Within SOGGA, CuGa4Ni5 (space group P4/mmm, #123) is found to have a cell volume (10 atoms) of 115.4 Å³ and a volume per atom of 11.54 Å³.

Within DFT (r2SCAN), Pt3AuPd2Cu6 (space group I4mm) is found to have a cell volume of 326.1 Å³, a number of formula units Z of 2 and a volume per atom of 13.59 Å³.

Within DFT (r2SCAN), W2MoRh (space group R-3m) is found to have a cell volume (hexagonal axes) of 185.7 Å³ and a number of formula units Z of 3.

Within DFT (r2SCAN), Cu3PS4 (space group Pmn21, #31) is found to have a cell volume of 274.3 Å³ and a number of formula units Z of 2.

Within DFT (PBEsol), C2In2Sr3Zr3 (space group P-4m2, #115) is found to have a cell volume (Z = 1) of 230.2 Å³.

Within DFT (r2SCAN), BiInO3 (space group Cmc21, #36) is found to have a cell volume of 279.0 Å³, a number of atoms in the cell of 20 and a volume per atom of 13.95 Å³.

Within PET-OMAD-S (machine-learned potential), Mg2HgZn2Te5 (space group R3m) is found to have a cell volume (hexagonal axes, 30 atoms) of 941.7 Å³.

Ir2Na2S6Sn (space group C2/m, #12) was studied in DFT (r2SCAN), where its cell volume equals 449.5 Å³ and its number of formula units Z equals 2.

ordered Ge1.5Si1.5N4 (space group P-6, #174) was studied in hybrid DFT (HSE06), where its cell volume (14 atoms) equals 157.9 Å³.

Within r2SCAN+rVV10, Cs2NiPt2Se4 (space group Fmmm, #69) is found to have a cell volume of 1006 Å³ and a number of atoms in the cell of 36.

Within MACE-MPA-0 (machine-learned potential), VTi2Si2C5 (space group P3m1) is found to have a cell volume of 117.3 Å³ and a number of atoms in the cell of 10.

TaCuGa (space group Cmcm) was studied in DFT (r2SCAN), where its cell volume equals 340.3 Å³, its number of formula units Z equals 8 and its volume per atom equals 14.18 Å³.

NbRhSn half-Heusler was studied in DFT (r2SCAN), where its cell volume (12 atoms) equals 234.8 Å³.

Within r2SCAN+U, Fe2O3 (space group P1, #1) is found to have a cell volume (Z = 4) of 218.8 Å³ and a volume per atom of 10.94 Å³.

Within r2SCAN+SOC, AuSr2 (space group Pnnm, #58) is found to have a cell volume of 248.2 Å³, a number of atoms in the cell of 6 and a volume per atom of 41.37 Å³.

Within DFT (PBEsol), ordered AgAlS0.5Se1.5 (space group C2, #5) is found to have a cell volume (16 atoms) of 368.9 Å³ and a volume per atom of 23.05 Å³.

HfSe8Zr3 (space group C2/m, #12) was studied in DFT (PBE), where its cell volume equals 536.7 Å³ and its number of formula units Z equals 2.

GaI2 (space group C2, #5) was studied in hybrid DFT (HSE06), where its cell volume equals 555.8 Å³ and its number of formula units Z equals 4.

Within DFT (PBEsol), CsRbK2ZnAs2 (space group R3m) is found to have a cell volume (hexagonal axes) of 817.8 Å³, a number of formula units Z of 3 and a volume per atom of 38.94 Å³.

Br6HfRb2 (space group Fm-3m, #225) was studied in DFT (PBEsol), where its cell volume (36 atoms) equals 1190 Å³.

Within r2SCAN+rVV10, VCr2CoAs3 (space group C2/m) is found to have a cell volume (140 atoms) of 2106 Å³.

As3CeNiPd4 (space group Cmcm, #63) was studied in DFT (r2SCAN), where its cell volume equals 626.0 Å³ and its number of atoms in the cell equals 36.

Within DFT (r2SCAN), Cl3H4NSn (space group R3, #146) is found to have a cell volume (hexagonal axes, Z = 3) of 547.7 Å³.

Within DFT (PBEsol), ClCu (space group I41/amd, #141) is found to have a cell volume (Z = 8) of 323.4 Å³.

CoF7Fe (space group Imma, #74) was studied in r2SCAN+U, where its cell volume equals 487.1 Å³ and its number of atoms in the cell equals 36.

Within DFT (r2SCAN), Ba3(CN2)2Te (space group P-3m1) is found to have a cell volume (10 atoms) of 248.7 Å³.

ordered Hf0.25Ti0.75Zn (space group I4/mmm, #139) was studied in vdW-DF-cx, where its cell volume (16 atoms) equals 247.2 Å³.

Al2CNiV3 (space group Fd-3m, #227) was studied in DFT (r2SCAN), where its cell volume (112 atoms) equals 1328 Å³.

LiRbS2Zn (space group I-4m2, #119) was studied in DFT (r2SCAN), where its cell volume (Z = 2) equals 216.0 Å³.

Within DFT (PBEsol), Al5N6Y (space group P2/m, #10) is found to have a cell volume of 112.7 Å³ and a number of atoms in the cell of 12.

Within vdW-DF3-opt1, AlCo3MoTi3 (space group P-6m2, #187) is found to have a cell volume (Z = 1) of 107.5 Å³.

Within GFN1-xTB (tight binding), CSi3 (space group Imm2, #44) is found to have a cell volume of 259.5 Å³ and a number of formula units Z of 4.